NaV2F6 in P42/mnm, No. 136, element: V by r²SCAN+U+V -> average Hubbard interaction ⟨U⟩ by the linear-response (LR) method at the r2SCAN level 5.62 eV, average intersite interaction V with the ligands from r2SCAN linear-response theory 1.33 eV